Computed values

monoclinic Pd$_8$AsP$_2$ [C2/m, no. 12]
functional: r2SCAN
Drude plasma frequency: 3.88 eV
r.m.s. Fermi speed: 5.27 ×10⁵ m/s
ρ$_0$ × λ: 18.3 ×10⁻¹⁶ Ω m²
minimum plasma frequency: 3.08 eV
ħω_p (max): 4.23 eV
figure of merit ρλ along the optimal transport axis: 15.0 ×10⁻¹⁶ Ω m²

tetragonal ScTiCu$_4$ZnGa [P4/mmm, no. 123]
functional: r2SCAN
Drude plasma frequency: 4.20 eV
r.m.s. Fermi speed: 4.84 ×10⁵ m/s
ρ$_0$ × λ: 14.6 ×10⁻¹⁶ Ω m²
minimum plasma frequency: 4.16 eV
ħω_p (max): 4.21 eV
figure of merit ρλ along the optimal transport axis: 14.4 ×10⁻¹⁶ Ω m²

cubic ScTiRu$_2$ [Fm$\bar{3}$m, no. 225]
functional: r2SCAN
Drude plasma frequency: 6.28 eV
r.m.s. Fermi speed: 6.81 ×10⁵ m/s
ρ$_0$ × λ: 9.34 ×10⁻¹⁶ Ω m²

Ta3V2Ga3 [P63/mcm]
functional: r2SCAN
Drude plasma frequency: 2.10 eV
r.m.s. Fermi speed: 2.37 ×10⁵ m/s
ρ$_0$ × λ: 31.0 ×10⁻¹⁶ Ω m²
minimum plasma frequency: 1.44 eV
ħω_p (max): 3.01 eV
figure of merit ρλ along the optimal transport axis: 17.2 ×10⁻¹⁶ Ω m²

cubic Cs4F12KZn3 [Im-3m, #229]
functional: r2SCAN
Drude plasma frequency: 0.63 eV
r.m.s. Fermi speed: 1.01 ×10⁵ m/s
ρ$_0$ × λ: 137 ×10⁻¹⁶ Ω m²
transport spin polarization: -100 %

cubic MgZrCuAg [F$\bar{4}$3m, no. 216]
functional: r2SCAN
Drude plasma frequency: 4.31 eV
r.m.s. Fermi speed: 5.50 ×10⁵ m/s
ρ$_0$ × λ: 15.2 ×10⁻¹⁶ Ω m²

hexagonal Ti$_6$In$_2$P [P$\bar{6}$2m, no. 189]
functional: r2SCAN
Drude plasma frequency: 1.97 eV
r.m.s. Fermi speed: 2.14 ×10⁵ m/s
ρ$_0$ × λ: 28.9 ×10⁻¹⁶ Ω m²
minimum plasma frequency: 1.61 eV
ħω_p (max): 2.55 eV
figure of merit ρλ along the optimal transport axis: 18.7 ×10⁻¹⁶ Ω m²

orthorhombic AuSnTe [Pca2$_1$, no. 29]
functional: r²SCAN+rVV10
Drude plasma frequency: 3.68 eV
r.m.s. Fermi speed: 5.29 ×10⁵ m/s
ρ$_0$ × λ: 21.6 ×10⁻¹⁶ Ω m²
minimum plasma frequency: 3.49 eV
ħω_p (max): 3.91 eV
figure of merit ρλ along the optimal transport axis: 19.8 ×10⁻¹⁶ Ω m²